DFT results

Calculations on CsMnIn2Cl5 [I4/mcm] with r²SCAN+U+rVV10 yield a cell volume per atom of 29.2 Å³ per atom.
With PET-MAD-S 1.6+D3(BJ) (machine-learned potential), we obtain for ScVO4 [P2/c] a lowest zone-center optical phonon frequency (negative if imaginary) of 96.67 cm-1.
With r²SCAN, we obtain for La2O4 [C2/m] (300 K) a κ_ph ∥ a of 10 W/m-K, a κ_L,b of 9.5 W/m-K and a κ_L along c of 6.9 W/m-K.
With r²SCAN+U, we obtain for CsFeBP2O8(OH) [P21/c] a convex hull distance ΔE_hull of 0.0 meV atom⁻¹ and a calculated density of 3.46 g cm⁻³.
Calculations on Sr2AlSbSe5 [Cmc21] with r²SCAN + SOC yield a valence-band spin splitting Δ_v of 18 meV and a spin splitting Δ_CB of 5 meV.
With r²SCAN, we obtain for HfMg2O4 [C2/m] a Hf quadrupolar coupling magnitude of 2643 MHz and a highest-frequency Hf NQR line of 547 MHz.
With Boltzmann equation in r²SCAN, we obtain for Cs2TlScB2O6 [P2_1] (temperature: 300) a mean relative spectral width of the phonon modes at 300 K from Boltzmann transport theory at the r²SCAN level of 12.64 %.
With GGA-PBEsol, we obtain for ScIr2NiB [P4/mmm] a C33 of 375.8 GPa, a C44 of 64.90 GPa, a Poisson's ratio ν_H in the Hill approximation of 0.307, an aggregate compressional wave velocity V_P of 5.385 km s⁻¹, an isotropic aggregate V_S of 2.843 km s⁻¹ and an elastic Debye temperature θ_D of 401.9 K.
Calculations on NaZnTeH [R-3m] with GGA-PBEsol yield a cell volume per atom of 21.2 Å³ per atom.
With r²SCAN, we obtain for Zr5In2Si2 [Cmce] a 4d orbital population per Zr atom (occupied states) of 3.1, an occupied Zr 4d band center relative to the Fermi level of -1.78 eV, a 5s orbital population per In atom (occupied states) of 1.2, an occupied In 5s band center relative to the Fermi level of -5.79 eV, a 5p orbital population per In atom (occupied states) of 2.3 and an occupied In 5p band center relative to the Fermi level of -2.00 eV.
With r²SCAN, we obtain for TaSrBaN3 [C2/c] a m_e* at 14° from [101] of 0.51 m_e, a m_e*[010] of 0.73 m_e and a m_e* at 11° from [10−1] of 0.75 m_e.
With r²SCAN+rVV10 with HSE06 band edges, we obtain for Sn(100) on SrO(001) (rock salt structure) an electron Schottky barrier of 1.91 eV.